First-principles data

Ca8RhPt2 in #8 / r²SCAN / energy above hull: 85 meV/atom / cohesive energy: 3.54 eV/atom / states at Fermi level: 0.43 per eV per atom / unenhanced Sommerfeld coefficient: 11.2 mJ/(mol K²) / density: 4.14 g/cm³ / formation energy with spin-orbit coupling: -0.476 eV/atom
Ba4MgSn3O12 in #229 / r²SCAN / energy above hull: 85 meV/atom / cohesive energy: 5.06 eV/atom / states at Fermi level: 0.51 per eV per atom / unenhanced Sommerfeld coefficient: 24.2 mJ/(mol K²) / density: 6.56 g/cm³ / formation energy with spin-orbit coupling: -2.369 eV/atom
Pd8In2Bi in C2/m / r²SCAN / energy above hull: 52 meV/atom / cohesive energy: 4.02 eV/atom / states at Fermi level: 0.47 per eV per atom / unenhanced Sommerfeld coefficient: 12.2 mJ/(mol K²) / density: 11.67 g/cm³ / formation energy with spin-orbit coupling: -0.369 eV/atom
Sr3La3Si4 in Amm2 / r²SCAN / energy above hull: 36 meV/atom / cohesive energy: 4.19 eV/atom / states at Fermi level: 0.23 per eV per atom / unenhanced Sommerfeld coefficient: 5.4 mJ/(mol K²) / density: 4.42 g/cm³
Ba7SrPd3 in Cm / r2SCAN+rVV10 / energy above hull: 8 meV/atom / cohesive energy: 3.15 eV/atom / states at Fermi level: 0.49 per eV per atom / unenhanced Sommerfeld coefficient: 12.6 mJ/(mol K²) / density: 4.31 g/cm³
Ba4Mg3In in P4/mmm / r²SCAN / energy above hull: 55 meV/atom / cohesive energy: 2.13 eV/atom / states at Fermi level: 0.76 per eV per atom / unenhanced Sommerfeld coefficient: 14.40 mJ/(mol K²) / density: 3.73 g/cm³
Pt6ZnGa8 in #148 / r²SCAN / energy above hull: 7 meV/atom / cohesive energy: 4.53 eV/atom / states at Fermi level: 0.22 per eV per atom / unenhanced Sommerfeld coefficient: 7.7 mJ/(mol K²) / density: 12.2 g/cm³ / formation energy with spin-orbit coupling: -0.619 eV/atom
Sc6Ga2C in #123 / r²SCAN / energy above hull: 35 meV/atom / cohesive energy: 4.75 eV/atom / states at Fermi level: 0.55 per eV per atom / unenhanced Sommerfeld coefficient: 11.61 mJ/(mol K²) / density: 4.01 g/cm³
CaPd4Al6 in #187 / r²SCAN / energy above hull: 56 meV/atom / cohesive energy: 4.39 eV/atom / states at Fermi level: 0.31 per eV per atom / unenhanced Sommerfeld coefficient: 8.0 mJ/(mol K²) / density: 5.65 g/cm³
La5Pd5Zn2 in #12 / r²SCAN / energy above hull: 60 meV/atom / cohesive energy: 4.32 eV/atom / states at Fermi level: 0.57 per eV per atom / unenhanced Sommerfeld coefficient: 16.2 mJ/(mol K²) / density: 7.77 g/cm³
TaNbAl2 in #123 / r²SCAN / energy above hull: 75 meV/atom / cohesive energy: 5.70 eV/atom / states at Fermi level: 0.41 per eV per atom / unenhanced Sommerfeld coefficient: 3.88 mJ/(mol K²) / density: 8.19 g/cm³ / formation energy with spin-orbit coupling: -0.310 eV/atom
La2CS in #166 / r²SCAN / energy above hull: 70 meV/atom / cohesive energy: 5.92 eV/atom / states at Fermi level: 0.07 per eV per atom / unenhanced Sommerfeld coefficient: 0.68 mJ/(mol K²) / density: 5.65 g/cm³
Zr2CuAl4 in Cmcm / r²SCAN / energy above hull: 57 meV/atom / cohesive energy: 4.74 eV/atom / states at Fermi level: 0.46 per eV per atom / unenhanced Sommerfeld coefficient: 7.70 mJ/(mol K²) / density: 4.91 g/cm³
MgCrN2 in #33 / r²SCAN / energy above hull: 55 meV/atom / cohesive energy: 4.51 eV/atom / states at Fermi level: 0.11 per eV per atom / unenhanced Sommerfeld coefficient: 1.00 mJ/(mol K²) / density: 3.72 g/cm³
HfTiFe2 in P4/mmm / r²SCAN / energy above hull: 69 meV/atom / cohesive energy: 5.24 eV/atom / states at Fermi level: 0.17 per eV per atom / unenhanced Sommerfeld coefficient: 1.64 mJ/(mol K²) / density: 10.04 g/cm³ / formation energy with spin-orbit coupling: -0.149 eV/atom
Mg5Rh6Bi in #65 / r²SCAN / energy above hull: 0.0 meV/atom / cohesive energy: 4.11 eV/atom / states at Fermi level: 0.34 per eV per atom / unenhanced Sommerfeld coefficient: 9.6 mJ/(mol K²) / density: 8.56 g/cm³ / formation energy with spin-orbit coupling: -0.469 eV/atom
Sc4In5Ga2 in P2/m / r²SCAN / energy above hull: 23 meV/atom / cohesive energy: 3.59 eV/atom / states at Fermi level: 0.51 per eV per atom / unenhanced Sommerfeld coefficient: 13.2 mJ/(mol K²) / density: 6.31 g/cm³
RhPdP in P4/nmm / r²SCAN / energy above hull: 13 meV/atom / cohesive energy: 4.99 eV/atom / states at Fermi level: 0.17 per eV per atom / unenhanced Sommerfeld coefficient: 1.20 mJ/(mol K²) / density: 9.25 g/cm³
La2Ir3AlSi4 in P-4m2 / r²SCAN / energy above hull: 59 meV/atom / cohesive energy: 6.11 eV/atom / states at Fermi level: 0.55 per eV per atom / unenhanced Sommerfeld coefficient: 13.0 mJ/(mol K²) / density: 9.17 g/cm³ / formation energy with spin-orbit coupling: -0.958 eV/atom
ScHf2Cu4Si4 in Immm / r²SCAN / energy above hull: 13 meV/atom / cohesive energy: 5.21 eV/atom / states at Fermi level: 0.32 per eV per atom / unenhanced Sommerfeld coefficient: 8.4 mJ/(mol K²) / density: 7.91 g/cm³ / formation energy with spin-orbit coupling: -0.574 eV/atom
K2Tl2Te2S in #12 / r2SCAN+rVV10 / energy above hull: 62 meV/atom / cohesive energy: 2.80 eV/atom / states at Fermi level: 0.03 per eV per atom / unenhanced Sommerfeld coefficient: 0.56 mJ/(mol K²) / density: 5.12 g/cm³ / formation energy with spin-orbit coupling: -0.698 eV/atom
MnFe2 in #71 / r²SCAN / energy above hull: 140 meV/atom / cohesive energy: 4.05 eV/atom / states at Fermi level: 0.67 per eV per atom / unenhanced Sommerfeld coefficient: 4.74 mJ/(mol K²) / density: 7.39 g/cm³
Ca2Ir3AuGe4 in P-4m2 / r²SCAN / energy above hull: 109 meV/atom / cohesive energy: 5.02 eV/atom / states at Fermi level: 0.54 per eV per atom / unenhanced Sommerfeld coefficient: 12.8 mJ/(mol K²) / density: 10.27 g/cm³ / formation energy with spin-orbit coupling: -0.569 eV/atom
KCdSn in #44 / r²SCAN / energy above hull: 8 meV/atom / cohesive energy: 1.98 eV/atom / states at Fermi level: 0.21 per eV per atom / unenhanced Sommerfeld coefficient: 1.50 mJ/(mol K²) / density: 4.84 g/cm³ / formation energy with spin-orbit coupling: -0.259 eV/atom